At the GGA-PBEsol level, WTiSi$_2$ in #26 shows a unit-cell volume (Z = 2) of 113.2 Å³.

At the r2SCAN+U level, Co$_2$Mn$_3$F$_{10}$ in #12 shows a unit-cell volume of 369.3 Å³, a number of atoms in the cell of 30 and a volume per atom of 12.31 Å³.

According to r²SCAN, Sc$_3$Au$_2$Si$_4$ in #12 has a conventional cell volume of 313.9 Å³ and a number of formula units Z of 2.

At the r2SCAN+rVV10 level, Cu3ZnO4 in P-43n shows a unit-cell volume of 159.5 Å³ and a number of atoms in the cell of 16.

According to r2SCAN+U, Cr$_3$Ti$_3$Nb$_2$O$_{16}$ in #1 has a unit cell volume of 277.7 Å³, a number of formula units Z of 1 and a volume per atom of 11.57 Å³.

At the PET-MAD (a learned potential that was trained on r2SCAN), at its own relaxed structure and not DFT's level, CsCl-type LaAg in Pm-3m shows a cell volume of 54.68 Å³, a number of formula units Z of 1 and a volume per atom of 27.34 Å³.

According to r²SCAN, KRa3F6 in R-3m has a cell volume V (hexagonal axes) of 769.8 Å³, a number of formula units Z of 3 and a volume per atom of 25.66 Å³.

According to DFT-LDA, cubic CdS in #216 has a conventional cell volume of 192.1 Å³ and a number of atoms in the cell of 8.

According to r2SCAN+rVV10, Zr$_2$SnO$_5$ in #14 has a unit cell volume of 836.5 Å³, a number of formula units Z of 8 and a volume per atom of 13.07 Å³.

According to r2SCAN+SOC, ordered Hf$_{0.5}$Zr$_{0.5}$RuSn in #115 has a cell volume (6 atoms) of 126.7 Å³ and a volume per atom of 21.12 Å³.

At the rVV10 level, CdFCl in #166 shows a conventional cell volume (hexagonal axes, 18 atoms) of 347.7 Å³ and a volume per atom of 19.32 Å³.

According to r²SCAN, BeZnSn$_2$Sb$_4$ in #82 has a cell volume V (Z = 2) of 477.0 Å³.

At the r²SCAN level, PSO in #139 shows a conventional cell volume (12 atoms) of 162.3 Å³.

At the r²SCAN level, NaTa$_3$O$_6$ in #71 shows a unit cell volume of 472.8 Å³ and a number of formula units Z of 4.

At the LAK level, AuNi$_2$Zn in #119 shows a unit cell volume of 108.4 Å³, a number of formula units Z of 2 and a volume per atom of 13.55 Å³.

At the r²SCAN level, Ag2PbGeS4 in Ama2 shows a unit-cell volume (Z = 4) of 728.7 Å³.